| Crystal | Space group | Method | Result |
|---|---|---|---|
| GdAl2 | No. 227 | PBEsol, at 300 K with vibrations, on the crystal relaxed again in that | unit cell volume 486.5 Å³; number of formula units Z 8; volume per atom 20.27 Å³ |
| α-tin monosulfide | - | DFT-PBE | unit cell volume (Z = 4) 204.4 Å³; volume per atom 25.55 Å³ |
| Li5NBr2 | Immm | LAK | unit cell volume 278.7 Å³; number of formula units Z 2 |
| BaSrAuSb | No. 129 | r²SCANh | unit cell volume (8 atoms) 263.1 Å³; volume per atom 32.89 Å³ |